DFT results

We ran r²SCAN on Mn2RuSn (I-4m2) and found that its energy above the convex hull is 0.0 meV per atom, its cohesive energy per atom is 4.20 eV per atom, its D(EF) is 0.34 per eV per atom, its γ_band is 3.24 mJ/(mol K²), its calculated density is 8.87 g cm⁻³ and its ΔHf (incl. SOC) is -0.196 eV per atom.

When rock-salt CHf (Fm-3m) is calculated with r²SCAN, the CV at 50 K is 6.4 J/(mol K), the CV at 100 K is 17.0 J/(mol K), the CV at 200 K is 29.8 J/(mol K), the CV at 298 K is 37.6 J/(mol K), the CV at 600 K is 46.0 J/(mol K) and the CV at 1000 K is 48.4 J/(mol K). When it is measured, the heat capacity is 34.4 J/(mol K) (298.15 K).

We ran r²SCAN on CaCuGeO4·H2O (P21/c) and found that its vibrational contribution to the entropy at 50 K is 8 J/(mol K), its vibrational contribution to the entropy at 100 K is 37 J/(mol K), its vibrational contribution to the entropy at 200 K is 104 J/(mol K), its vibrational contribution to the entropy at 298 K is 162 J/(mol K), its vibrational contribution to the entropy at 600 K is 292 J/(mol K) and its vibrational contribution to the entropy at 1000 K is 402 J/(mol K).

We ran r²SCAN on ScSn6Sr3 (R-3c) and found that its energy above the convex hull is 74 meV per atom, its cohesive energy per atom is 3.48 eV per atom, its D(EF) is 0.55 per eV per atom, its γ_band is 12.9 mJ/(mol K²), its calculated density is 5.60 g cm⁻³ and its ΔHf (incl. SOC) is -0.589 eV per atom.

We ran r2SCAN+rVV10 on AgBi2Sr (P4/nmm) and found that its energy above the convex hull is 52 meV per atom, its cohesive energy per atom is 3.04 eV per atom, its D(EF) is 0.54 per eV per atom, its γ_band is 5.12 mJ/(mol K²), its calculated density is 8.77 g cm⁻³ and its ΔHf (incl. SOC) is -0.516 eV per atom.

We ran r²SCAN on IrMgRh2 (Cmmm) and found that its energy above the convex hull is 17 meV per atom, its cohesive energy per atom is 5.19 eV per atom, its D(EF) is 0.77 per eV per atom, its γ_band is 7.24 mJ/(mol K²), its calculated density is 12.34 g cm⁻³ and its ΔHf (incl. SOC) is -0.269 eV per atom.

We ran r2SCAN+rVV10 on FeRbS2 (C2/c) and found that its CV at 50 K is 35.2 J/(mol K), its CV at 100 K is 60.0 J/(mol K), its CV at 200 K is 83.2 J/(mol K), its CV at 298 K is 91.2 J/(mol K), its CV at 600 K is 97.6 J/(mol K) and its CV at 1000 K is 98.8 J/(mol K).

We ran PBEsol+DMFT on Mo2V3 (Fmmm) and found that its Sommerfeld constant is 14.495 mJ/(mol K²).

We ran r2SCAN+rVV10 on In2MnS3Se (P1) and found that its vibrational contribution to the entropy at 50 K is 35.7 J/(mol K), its vibrational contribution to the entropy at 100 K is 89.6 J/(mol K), its vibrational contribution to the entropy at 200 K is 177.8 J/(mol K), its vibrational contribution to the entropy at 298 K is 239.4 J/(mol K), its vibrational contribution to the entropy at 600 K is 356.3 J/(mol K) and its vibrational contribution to the entropy at 1000 K is 443.8 J/(mol K).

When LaPdBi (P63/mmc) is calculated with r2SCAN+rVV10, the energy above the convex hull is 63 meV per atom, the cohesive energy per atom is 4.77 eV per atom, the D(EF) is 0.12 per eV per atom, the γ_band is 0.84 mJ/(mol K²), the calculated density is 9.56 g cm⁻³ and the ΔHf (incl. SOC) is -1.003 eV per atom.

We ran r²SCAN on AgCaSe3Y (P2_1/m) and found that its vibrational contribution to the entropy at 50 K is 33.0 J/(mol K), its vibrational contribution to the entropy at 100 K is 93.6 J/(mol K), its vibrational contribution to the entropy at 200 K is 181.8 J/(mol K), its vibrational contribution to the entropy at 298 K is 238.8 J/(mol K), its vibrational contribution to the entropy at 600 K is 341.4 J/(mol K) and its vibrational contribution to the entropy at 1000 K is 417.6 J/(mol K).

We ran r²SCAN on Pd5PtAu2 (Pbam) and found that its energy above the convex hull is 24 meV per atom, its cohesive energy per atom is 4.17 eV per atom, its D(EF) is 1.14 per eV per atom, its γ_band is 21.44 mJ/(mol K²), its calculated density is 14.94 g cm⁻³ and its ΔHf (incl. SOC) is -0.055 eV per atom.